According to r²SCAN with HSE06 band edges, a vacant copper site in Cu₂ZnSnS₄ (copper zinc tin sulphide) [I-42m, #121] (growth conditions giving the lowest defect formation energy) has a formation energy E_f of the defect with charge 0 for a Fermi level at the top of the valence band of 1.02 eV and a formation energy E_f of the defect with charge -1 for a Fermi level at the top of the valence band of 1.09 eV.
At the HSE06 + SOC level, CaBi₂O₅ [Cmcm, #63] shows an intrinsic Seebeck coefficient along the b axis at 900 K of 18 μV K⁻¹.
According to DFT-r2SCAN, YCuOSe [P4/nmm, #129] has an average Y Bader charge of 2.16 e, an average Cu Bader charge of 0.35 e, an average O Bader charge of -1.42 e and an average Se Bader charge of -1.09 e.
At the HSE06 + SOC level, free holes in m-lanthanum orthoniobate shows a maximum S²σ/τ at 300 K of 16 ×10¹⁰ W/(m K² s), a maximum S²σ/τ at 600 K of 28 ×10¹⁰ W/(m K² s) and a maximum S²σ/τ at 900 K of 33 ×10¹⁰ W/(m K² s).
According to r²SCAN with HSE06 band edges, an indium self-interstitial in Bi₃In₅S₁₂ [C2/m, #12] (remark: further charges may be stable) has a zero-phonon energy for hole capture at a centre of charge +1 of 1.12 eV, a reorganization energy for hole capture by the q = +1 defect of 0.47 eV, an average phonon energy for hole capture in charge state +1 of 21 meV, a Huang–Rhys factor S (lower bound, hole capture, q = +1) of 23.0, a classical activation energy for non-radiative capture of a hole by the defect with charge +1 of 0.22 eV and a PL peak position for radiative hole capture by the +1 charge state of 0.65 eV.
At the DFT-r2SCAN level, Cu₄SnP₁₀ [R3m, #160] (at a temperature of 600 K) shows a median mean free path of heat carriers of 3.8 nm, a median v_g of heat-carrying phonons of 2.0 km s⁻¹ and a median lifetime of heat-carrying phonons of 2.2 ps.
At the r²SCAN+U level, BaNiF₅ [Immm, #71] shows a Ni–F nearest-neighbor distance of 1.79 Å and a Ba–F nearest-neighbor distance of 2.78 Å.
According to DFT-r2SCAN, Zn6Sb [P4/mmm] has an interband imaginary permittivity ε″ at 3 eV of 17 and an interband imaginary permittivity ε″ at 5 eV of 2.8.